Simulation summary

When Sc1 Ti1 Zr1 (P$\bar{6}$m2, no. 187) is calculated with r2SCAN meta-GGA (remark: the magnetic order is undecided), the maximum local magnetic moment is 0.48 Bohr magnetons, the volume magnetization μ$_{0M}$ is 0.00 T, the unsigned degree of spin polarisation at E$_F$ is 0.00 % and the magnetic energy difference ΔE = E$_{other}$ − E$_{FM}$ (lowest-energy other order) is -1.9 meV per magnetic atom.

We ran r2SCAN meta-GGA on BaLaFe2O5 (P4/mmm) and found that its maximum local magnetic moment is 3.57 Bohr magnetons, its volume magnetization μ$_{0M}$ is 0.00 T and its magnetic energy difference ΔE = E$_{other}$ − E$_{FM}$ (lowest-energy other order) is -182 meV per magnetic atom.

When Ga1 N2 Sc2 V1 (P6$_3$/mmc, no. 194) is calculated with r2SCAN meta-GGA, the maximum local magnetic moment is 1.45 Bohr magnetons, the volume magnetization μ$_{0M}$ is 0.00 T, the unsigned degree of spin polarisation at E$_F$ is 0.00 % and the magnetic energy difference ΔE = E$_{other}$ − E$_{FM}$ (lowest-energy other order) is -238 meV per magnetic atom.

When B5 Ca14 K1 N15 (P4/m, no. 83) is calculated with r2SCAN meta-GGA (remark: the magnetic order is undecided), the maximum local magnetic moment is 0.20 Bohr magnetons, the volume magnetization μ$_{0M}$ is 0.02 T, the unsigned degree of spin polarisation at E$_F$ is 75 % and the magnetic energy difference ΔE = E$_{other}$ − E$_{FM}$ (lowest-energy other order) is 0.0 meV per magnetic atom.

We ran r2SCAN meta-GGA on B4 Mn3 Tc1 (Cmc2$_1$, no. 36) and found that its maximum local magnetic moment is 2.61 Bohr magnetons, its volume magnetization μ$_{0M}$ is 1.31 T, its unsigned degree of spin polarisation at E$_F$ is 18 % and its magnetic energy difference ΔE = E$_{other}$ − E$_{FM}$ (lowest-energy other order) is 64 meV per magnetic atom.

When Ni4VO4(BO3) (P2/m) is calculated with HSE06 hybrid DFT, the maximum local magnetic moment is 1.72 Bohr magnetons, the volume magnetization μ$_{0M}$ is 0.00 T and the magnetic energy difference ΔE = E$_{other}$ − E$_{FM}$ (lowest-energy other order) is -42 meV per magnetic atom.

We ran r2SCAN meta-GGA on Be6 Ti1 (I4/mmm, no. 139) and found that its maximum local magnetic moment is 0.44 Bohr magnetons, its volume magnetization μ$_{0M}$ is 0.12 T, its unsigned degree of spin polarisation at E$_F$ is 10 % and its magnetic energy difference ΔE = E$_{other}$ − E$_{FM}$ (lowest-energy other order) is 14 meV per magnetic atom.

When Au3 V1 (Pm$\bar{3}$m, no. 221) is calculated with r2SCAN+rVV10, the maximum local magnetic moment is 2.70 Bohr magnetons, the volume magnetization μ$_{0M}$ is 0.00 T, the unsigned degree of spin polarisation at E$_F$ is 0.00 % and the magnetic energy difference ΔE = E$_{other}$ − E$_{FM}$ (lowest-energy other order) is -36.3 meV per magnetic atom.

When InCrF6 (R-3) is calculated with r2SCAN meta-GGA (remark: the magnetic order is undecided), the maximum local magnetic moment is 2.40 Bohr magnetons, the volume magnetization μ$_{0M}$ is 0.34 T and the magnetic energy difference ΔE = E$_{other}$ − E$_{FM}$ (lowest-energy other order) is 1 meV per magnetic atom.

As measured, Y2Co17 (P63/mmc) has a saturation magnetisation of 1.26 T (hexagonal, 298 K). When Y2Co17 (P63/mmc) is calculated with r2SCAN meta-GGA, the maximum local magnetic moment is 1.93 Bohr magnetons, the volume magnetization μ$_{0M}$ is 1.39 T, the unsigned degree of spin polarisation at E$_F$ is 67 % and the magnetic energy difference ΔE = E$_{other}$ − E$_{FM}$ (lowest-energy other order) is 90 meV per magnetic atom.

We ran r2SCAN+D4 on Ag1 Hf2 Te2 (I4/mmm, no. 139) (remark: the magnetic order is undecided) and found that its maximum local magnetic moment is 0.25 Bohr magnetons, its volume magnetization μ$_{0M}$ is 0.00 T, its unsigned degree of spin polarisation at E$_F$ is 0.00 % and its magnetic energy difference ΔE = E$_{other}$ − E$_{FM}$ (lowest-energy other order) is -3.3 meV per magnetic atom.

We ran r2SCAN meta-GGA on Mg1 N2 Ta1 (P6$_3$/mmc, no. 194) (remark: the magnetic order is undecided) and found that its maximum local magnetic moment is 0.25 Bohr magnetons, its volume magnetization μ$_{0M}$ is 0.20 T, its unsigned degree of spin polarisation at E$_F$ is 61 % and its magnetic energy difference ΔE = E$_{other}$ − E$_{FM}$ (lowest-energy other order) is 1 meV per magnetic atom.